Simulation summary

Mg2Ag8Ga (C2/m)
functional: r²SCAN
ρ × λ (worst axis): 13.0 ×10⁻¹⁶ Ω m²

WMo2 (Cmcm)
functional: r²SCAN
ρ × λ (worst axis): 8.22 ×10⁻¹⁶ Ω m²

NiCu4Al5 (C2/m)
functional: r²SCAN
ρ × λ (worst axis): 15.1 ×10⁻¹⁶ Ω m²

AgIn2Ga (P4/mmm)
functional: r²SCAN
ρ × λ (worst axis): 12.9 ×10⁻¹⁶ Ω m²

NbMoGaC (P63mc)
functional: r²SCAN
ρ × λ (worst axis): 24.8 ×10⁻¹⁶ Ω m²

CaNi2RuGa4 (R-3m)
functional: r²SCAN
ρ × λ (worst axis): 55.5 ×10⁻¹⁶ Ω m²

CrMn2Fe4 (P1)
functional: r²SCAN
ρ × λ (worst axis): 27.1 ×10⁻¹⁶ Ω m²
transport spin polarization: 58 %

SrAg10Zn2 (Fmmm)
functional: r²SCAN
ρ × λ (worst axis): 15.5 ×10⁻¹⁶ Ω m²

AgPdO(AsO4) (C2/c)
functional: r²SCAN
ρ × λ (worst axis): 702 ×10⁻¹⁶ Ω m²

HfNbIr2 (P4/mmm)
functional: r²SCAN
ρ × λ (worst axis): 9.20 ×10⁻¹⁶ Ω m²

Ta5Nb6Rh (Cmmm)
functional: r²SCAN
ρ × λ (worst axis): 10.7 ×10⁻¹⁶ Ω m²

Sr4BiSbN (Cmcm)
functional: r2SCAN+rVV10
ρ × λ (worst axis): 64.1 ×10⁻¹⁶ Ω m²
transport spin polarization: -7 %